[DFT (r2SCAN)] Zr₃Co₈Ir in R3m: density of states at the Fermi energy = 0.72 per eV per atom
[r2SCAN+rVV10] LaSbOTe2 in P4/nmm: density of states at the Fermi energy = 0.017 per eV per atom
[DFT (r2SCAN)] MgTi₂Ir₂CuAl₂ in P-4m2: density of states at the Fermi energy = 0.51 per eV per atom
[DFT (r2SCAN)] FePd3As2 in C2/m: density of states at the Fermi energy = 0.28 per eV per atom
[DFT (r2SCAN)] FePd₈Ag₂ in C2/m: density of states at the Fermi energy = 0.63 per eV per atom
[r2SCAN+rVV10] InSn₃Bi in Pnma: density of states at the Fermi energy = 0.50 per eV per atom
[DFT (r2SCAN)] Pd8SbAs2 in C2/m: density of states at the Fermi energy = 0.36 per eV per atom
[DFT (r2SCAN)] Ag3Au5 in Pmm2: density of states at the Fermi energy = 0.28 per eV per atom